First-principles data

When Ni8Zn3Ga3Sn10 [#160] is calculated with r2SCAN, the unit-cell volume (hexagonal axes, Z = 3) is 1283 Å³.

We ran PET-OMat-S (machine-learned potential) on Ta2N [P63/mmc] and found that its unit-cell volume (Z = 2) is 82.26 Å³.

When LiH3SO [C2/m] is calculated with HSE06+D3, the unit-cell volume is 274.3 Å³ and the number of atoms in the cell is 24.

When Mo3S5Se [#156] is calculated with GFN1-xTB (tight binding) (remark: doubtful: it relaxed to a cell whose proportions differ from the given one's by over 8%), the unit-cell volume is 162.8 Å³ and the number of atoms in the cell is 9.